Crystal	Symmetry	Method	Lowest Γ-point optical phonon frequency (r2SCAN, negative if imaginary) [cm⁻¹]	ω<sub>max</sub>(Γ) (r2SCAN, no LO-TO splitting) [cm⁻¹]	Minimum r2SCAN phonon frequency at cell-doubling zone-boundary points (negative if imaginary) [cm⁻¹]	Wavenumber of the largest imaginary mode at the r²SCAN level (written as negative, 0 if absent) [cm⁻¹]	r²SCAN maximum phonon frequency ω<sub>max</sub> [cm⁻¹]	Mean vibrational frequency from the r²SCAN functional [cm⁻¹]
AgHg2BSe4	I-4	r²SCAN+rVV10, harmonic	6	542	11	0	561	167
MgTi<sub>3</sub>N<sub>4</sub>	Cmmm	r²SCAN, harmonic	184	681	112	0	681	409
Hf3N4	R-3m	r²SCAN, harmonic	51	810	41	0	810	363